Computed values

DFT-r2SCAN predicts that KInO2 (P63/mmc) has an average volume per atom of 14.5 Å3/atom. DFT-r2SCAN gives Ba2OTe (P4/nmm) (strained +1.5% in shear between [001] and [100]) a calculated minimum direct band gap of 2.195 eV. In the lab, unstrained Ba2OTe (P4/nmm) shows an optical gap of 3.0 eV (approximate value). DFT-HSE06 predicts that Mg3RhGa2 (Immm) (+1% uniaxial strain along [100]) (remark: doubtful: it relaxed to a cell whose proportions differ from the given one's by over 8%) has a DOS within ~0.2 eV of EF of 0.361 states/eV per atom, an energy difference ΔE with respect to the unstrained lattice of 0.514 meV per atom and a uniaxial stress σ (positive in tension) of 0.620 GPa. DFT-PBEsol predicts that Sn5GeSi3C (Cm) has a DOS within ~0.2 eV of EF of 0.068 states/eV per atom. DFT-HSE06 predicts that Zn2GeTe4 (I-42m) has a calculated minimum direct band gap of 1.62 eV, a calculated band gap including spin-orbit coupling of 0.86 eV and a calculated min. direct gap (incl. SOC) of 1.32 eV. DFT-HSE06 predicts that calcium pyrovanadate (C2/m) has an electronic contribution to the dielectric constant of 3.30, a refractive index n of 1.82, a double refraction of 0.061, a sub-bandgap reflectance of 0.084 and a high-frequency polarizability α∞ of 16.7 Å³ per formula unit. r2SCAN with HSE06 band edges gives a vanadium-on-tantalum antisite in VTaO5 (P21/c) (4e site at (0.06, 0.25, 0.36), most favorable growth conditions for the defect) an E_form (EF at midgap) of 0.58 eV. DFT-r2SCAN predicts that Ti4CSb2P (P-3m1) has an absorptive part of the interband relative permittivity at 3 eV of 16 and an absorptive part of the interband relative permittivity at 5 eV of 11. DFT-HSE06 gives LaAcCs2S4 (P2/m) a calculated bandgap energy of 3.46 eV. r2SCAN+U predicts that UK2I2Cl4 (C2/m) has a net magnetization of 0.22 Bohr magnetons per atom. r2SCAN+rVV10 gives TlErSnCl6 (P312) an average volume per atom of 31.7 Å3/atom. DFT-r2SCAN gives VCa2O4 (Pbam) a calculated bandgap energy of 1.03 eV. r2SCAN+U+rVV10 gives CdI2-type vanadous chloride (P-3m1) an rms vibrational amplitude of vanadium in the c direction at 298 K of 0.115 Å, a √⟨u_⊥c²⟩ of V at 298 K of 0.096 Å, an rms vibrational amplitude of chlorine in the c direction at 298 K of 0.113 Å and a √⟨u_⊥c²⟩ of Cl at 298 K of 0.106 Å. DFT-r2SCAN gives Ag2Cr2O7 (P-1) a K0 of 44 GPa. DFT-PBE predicts that bixbyite indium sesquioxide has an isotropic modulus of rigidity of 57.0 GPa, a Young's modulus (isotropic average) of 151 GPa, an orientation-averaged Poisson's ratio of 0.324, an elastic tensor component C11 of 221 GPa, an elastic tensor component C12 of 104 GPa and an elastic tensor component C13 of 104 GPa. Experimentally, In2O3 (phase not stated) has a Young's modulus of 160.03 GPa (film, 298 K, crystallised by plasma bombardment at -800 V bias, on glass, 30 nm indentation depth, nanoindentation). DFT-HSE06 gives the Ni6Fe(10-11) surface (R-3) (film thickness 8.2 Å) (remark: doubtful: it includes the strain energy of another functional's geometry) a surface energy of 1.97 J m⁻². DFT-r2SCAN gives W4VTa (P4/mmm) a size of the V NMR quadrupolar coupling CQ of 0.622 MHz and a position of the highest-frequency peak in the vanadium NQR spectrum of 0.133 MHz. r2SCAN+rVV10 predicts that GaBa2LiS4 (P21/m) has a mean Li on-site force constant of 45 N/m, a mean Ba on-site force constant of 72 N/m, a mean Ga on-site force constant of 184 N/m and a mean S on-site force constant of 102 N/m. DFT-HSE06 predicts that CrCuRbTeSeS (P21/m) has a calculated bandgap energy of 0.00 eV. r2SCAN+rVV10 predicts that LaCuOS(101) on top of Ca2Ge(001) has a work per unit area to separate the interface into two free surfaces of 1.16 J m⁻², a shortest interatomic distance across the interface of 2.23 Å and an interface dipole potential of 0.720 eV. DFT-r2SCAN predicts that Cd2(BO3)(OH)·H2O (P1) has a distance between the nearest hydrogen and oxygen atoms of 0.97 Å, a distance between the nearest boron and oxygen atoms of 1.36 Å and a distance between the nearest cadmium and oxygen atoms of 2.18 Å. DFT-r2SCAN gives the (101) surface of V6Ga2C (I4/mmm) (ending in V over V2Ga) a sphere-integrated magnetisation of the outermost vanadium atoms of 0.00 Bohr magnetons. r2SCAN + SOC predicts that Sr2C3 (Fdd2) (remark: The undoped crystal's own electrons and holes change the coefficient by 10 μV/K or more up to 10¹⁸ per cm³ at 900 K, and the second set's often at heavier doping and lower temperature too. Those values hang on the gap, and on giving electrons and holes the same relaxation time. r2SCAN usually makes a gap too narrow. HSE06 gives these bands a gap of 1.70 eV) has a thermopower of the undoped material at 900 K assuming DOS-proportional scattering of 6 μV/K. DFT-r2SCAN gives Sc3PdS (Cmcm) a colour parameter L* of 70, an a* coordinate in CIELAB color space of 7, a color parameter b* of 13 and a C* (CIELAB color) of 15.